Simulation summary

ordered Ti$_{0.75}$Hf$_{0.25}$C (space group Cmmm), (001)-plane biaxial strain: -3%, cell clamped out of plane
functional: PBEsol
density of states within about 0.2 eV of the Fermi energy: 0.147 states/eV per atom
total energy per atom referenced to zero strain: 41.55 meV per atom
direction-averaged in-plane stress σ$_{ip}$ (positive for tension): -22.22 GPa

Pd2Ni3In2 (space group C2/m), +4.5% shear strain between [100] and [010]
functional: r²SCAN
density of states within about 0.2 eV of the Fermi energy: 0.667 states/eV per atom
total energy per atom referenced to zero strain: 5.786 meV per atom
stress in shear: 2.902 GPa

BaSr$_2$RhO$_5$ (space group Immm), (010) slab, film 8.9 angstroms in thickness
functional: r2SCAN+D3(BJ)-ATM
density of states within about 0.2 eV of the Fermi energy: 0.148 states/eV per atom
spin polarization P close to the Fermi level: -95.30 %
maximum local spin moment: 0.705 μ_B

Hf2V3Cr (space group R-3m)
functional: HSE12s
density of states within about 0.2 eV of the Fermi energy: 0.712 states/eV per atom

Pd$_3$Ni$_3$GeSi$_2$ (space group P$\bar{6}$)
functional: HSE06
density of states within about 0.2 eV of the Fermi energy: 0.190 states/eV per atom

In$_4$AlN$_3$As$_2$ (space group Cm), ε_[010] = +2%, uniaxial
functional: LDA
density of states within about 0.2 eV of the Fermi energy: 0.068 states/eV per atom

Ti$_2$MoCr (space group Fm$\bar{3}$m)
functional: PBEsol
remark: not the ground state
density of states within about 0.2 eV of the Fermi energy: 1.567 states/eV per atom
average Fermi velocity: 3.406 10⁵ m/s
spin polarization P close to the Fermi level: -35.98 %
Voigt–Reuss–Hill shear modulus: 42.49 GPa
VRH-averaged elastic modulus E: 116.3 GPa
elastic tensor component C$_{11}$: 222.2 GPa

TiTa$_5$Ge$_3$ (space group R3)
functional: HSE06
density of states within about 0.2 eV of the Fermi energy: 0.328 states/eV per atom